Computed values

Calculations on monoclinic Sc<sub>2</sub>TiSe<sub>4</sub> (C2/m) with r2SCAN yield an electron effective mass of 1.30 m_e.

Calculations on rhombohedral CuCmO<sub>2</sub> (R-3m) with r2SCAN yield an electron effective mass of 0.76 m_e.

Calculations on monoclinic Be<sub>2</sub>Si<sub>2</sub>BiSb<sub>3</sub> (C2) with HSE06 yield an electron effective mass of 0.30 m_e.

With r2SCAN, we obtain for PrGdZn2As2O2 (P4mm) an electron effective mass of 0.27 m_e.

Calculations on monoclinic K<sub>3</sub>GdAs<sub>2</sub>S<sub>8</sub> (C2/c) with r²SCAN+rVV10 yield an electron effective mass of 1.10 m_e.

With LDA, we obtain for monoclinic Au<sub>3</sub>NbSe<sub>2</sub>STe (Cm) an electron effective mass of 0.26 m_e.

Calculations on orthorhombic Ag<sub>2</sub>POF<sub>5</sub> (Imm2) with SG4 yield an electron effective mass of 0.58 m_e.

Calculations on LaNiIO6 (P312) with r2SCAN yield an electron effective mass of 0.98 m_e.

With r2SCAN, we obtain for monoclinic Sc<sub>3</sub>AsS<sub>3</sub> (Cm) (remark: doubtful) an electron effective mass of 2.95 m_e.

With LDA, we obtain for monoclinic Si<sub>2</sub>H<sub>7</sub>NS (Cc) (+1.5% equibiaxial strain in (001)) an electron effective mass of 0.64 m_e.

Calculations on theta-Al<sub>2</sub>O<sub>3</sub> (C2/m) (+3.6% strain applied along the [100] axis) with mBJ yield an electron effective mass of 0.43 m_e.

With r2SCAN, we obtain for monoclinic C<sub>18</sub>H<sub>8</sub>N<sub>4</sub>O<sub>2</sub> (C2/m) (under an applied pressure of 0.5 GPa) (remark: doubtful) an electron effective mass of 1.39 m_e.

Calculations on orthorhombic Rb<sub>3</sub>AlAs<sub>2</sub> (Ibam) with r²SCAN+rVV10 yield an electron effective mass of 0.19 m_e.

With r²SCAN+U, we obtain for KTP-type KVO(PO<sub>4</sub>) an electron effective mass of 4.80 m_e.

Calculations on cubic Ca<sub>2</sub>Ru<sub>2</sub>O<sub>7</sub> (Fd-3m) with r2SCAN yield an electron effective mass of 1.30 m_e.

With r²SCAN+rVV10, we obtain for CaAtCl (C2/m) an electron effective mass of 1.30 m_e.

With r2SCAN, we obtain for rhombohedral NaLa<sub>2</sub>FeO<sub>6</sub> (R-3) an electron effective mass of 1.78 m_e.

With GAM, we obtain for monoclinic ZnCdSn<sub>4</sub>O<sub>6</sub> (Pm) an electron effective mass of 0.86 m_e.

With r2SCAN, we obtain for rhombohedral Hg<sub>3</sub>Mg<sub>4</sub>Se<sub>7</sub> (R3) an electron effective mass of 0.15 m_e.

Calculations on monoclinic CsTlSe (C2/m) with rMS-RPBEl yield an electron effective mass of 0.70 m_e.

With r²SCAN+rVV10, we obtain for Tl2PdI2Br4 (C2/m) an electron effective mass of 0.48 m_e.

Calculations on orthorhombic MgZnHg<sub>2</sub>SeTe<sub>3</sub> (Pmm2) with PBEsol (remark: doubtful: the gap is so narrow that the bands may be inverted) yield an electron effective mass of 0.03 m_e.

Calculations on C28H18N4O8Zn2 (P-1) with r²SCAN+rVV10 yield an electron effective mass of 5.10 m_e.

Calculations on parawollastonite-type CdSiO<sub>3</sub> (+2% strain applied along the [010] axis) with r2SCAN yield an electron effective mass of 0.39 m_e.

With r²SCAN+U, we obtain for ZnNiPt2O6 (Cmmm) an electron effective mass of 2.70 m_e.

Calculations on V2Se3 (P1) with r2SCAN yield an electron effective mass of 3.20 m_e.

Calculations on tetragonal CsK<sub>2</sub>Ga<sub>9</sub> (I-4m2) with r2SCAN yield an electron effective mass of 0.49 m_e.

Calculations on LaInS3 (P21/m) with r²SCAN+rVV10 yield an electron effective mass of 1.00 m_e.

Calculations on BeAs2O6 (C2/c) with r²SCAN+rVV10, without spin-orbit coupling, over all directions yield an electron effective mass of 0.57 m_e.

Calculations on RaTi(PO4)2 (C2/m) with r2SCAN yield an electron effective mass of 3.00 m_e.

Calculations on RbK2AgF4 (Cmcm) with r2SCAN yield an electron effective mass of 0.67 m_e.

With r2SCAN, we obtain for Cs4IrO5 (I4) an electron effective mass of 4.50 m_e.